DFT results

- SrTaO2N (P4/mmm): HSE06 theoretical band gap 1.6 eV; vs observed: SrTaO2N (perovskite, I4/mcm): optical gap = 2.2 eV (diffuse reflectance)
- lithium tantalum oxide (LiTaO₂) (P6₃/mmc): HSE06 electronic permittivity 7.18, refractive index 2.68, birefringence 1.138, reflectance below the gap 0.208, electronic polarisability 6.10 Å³ per formula unit
- Mg₆In₅Sn intermetallic (Immm): r2SCAN field gradient Vzz (Sn) -7.95 ×10²¹ V/m², field gradient's asymmetry (Sn) 0.03
- In₀.₆₂₅Al₀.₃₇₅As/Al₀.₆₈₇₅Ga₀.₃₁₂₅As₀.₅₆₂₅Sb₀.₄₃₇₅, (001) orientation, at the in-plane lattice constant of InP: HSE06+SOC electron barrier from the first layer into the second 0.627 eV, hole barrier from the first layer into the second -0.250 eV, theoretical first layer's gap 1.15 eV, theoretical second layer's gap 1.53 eV